We ran hybrid DFT (HSE06) on Se on In's site in amorphous In2O3 (remark: this method failed its lab check; a learned potential made the glass; often metastable) and found that its standard deviation of the (+1/0) charge transition level above the VBM across sites is 0.06 eV.
We ran hybrid DFT (HSE06) on Y on Al's site in amorphous Al2O3 (remark: this method failed its lab check; a learned potential made the glass) and found that its standard deviation of the (+1/0) charge transition level above the VBM across sites is 0.37 eV.
When the Zr_Ti defect in amorphous Sr₂₀Ti₂₀O₆₀ is calculated with hybrid DFT (HSE06) (remark: this method failed its lab check; a learned potential made the glass; the carrier often lies away from the defect), the standard deviation of the (+1/0) charge transition level above the VBM across sites is 0.17 eV and the standard deviation of the (0/-1) charge transition level above the VBM across sites is 0.16 eV.
We ran hybrid DFT (HSE06) on In on Al's site in amorphous Al2SiO5 (remark: this method failed its lab check; a learned potential made the glass; HSE06 spreads holes too much in silica) and found that its standard deviation of the (0/-1) charge transition level above the VBM across sites is 0.67 eV, its standard deviation of the (-1/-2) charge transition level above the VBM across sites is 0.50 eV and its standard deviation of the (0/-2) charge transition level above the VBM across sites is 0.49 eV.
We ran hybrid DFT (HSE06) on the Pt_Si defect in amorphous Si₄₀N₄₀O₂₀ (remark: this method failed its lab check in oxides; a learned potential made the glass) and found that its standard deviation of the (0/-1) charge transition level above the VBM across sites is 0.28 eV and its standard deviation of the (-1/-2) charge transition level above the VBM across sites is 0.43 eV.
We ran hybrid DFT (HSE06) on the P_W defect in amorphous W₂₅O₇₅ (remark: this method failed its lab check; a learned potential made the glass; the carrier often lies away from the defect) and found that its standard deviation of the (-1/-2) charge transition level above the VBM across sites is 0.21 eV.
When the Pt_Ta defect in amorphous Ta₂₈.₅₇O₇₁.₄₃ is calculated with hybrid DFT (HSE06) (remark: this method failed its lab check; a learned potential made the glass), the standard deviation of the (0/-1) charge transition level above the VBM across sites is 0.12 eV, the standard deviation of the (-1/-2) charge transition level above the VBM across sites is 0.31 eV, the standard deviation of the (-2/-3) charge transition level above the VBM across sites is 0.41 eV, the standard deviation of the (-3/-4) charge transition level above the VBM across sites is 0.46 eV and the standard deviation of the (-1/-3) charge transition level above the VBM across sites is 0.23 eV.
When the Ptᵢ defect in amorphous La₄₀O₆₀ is calculated with hybrid DFT (HSE06) (remark: this method failed its lab check; a learned potential made the glass), the standard deviation of the (+4/+3) charge transition level above the VBM across sites is 0.60 eV, the standard deviation of the (+3/+2) charge transition level above the VBM across sites is 0.24 eV, the standard deviation of the (+2/+1) charge transition level above the VBM across sites is 0.39 eV, the standard deviation of the (+1/0) charge transition level above the VBM across sites is 0.21 eV, the standard deviation of the (0/-1) charge transition level above the VBM across sites is 0.28 eV and the standard deviation of the (+4/+2) charge transition level above the VBM across sites is 0.34 eV.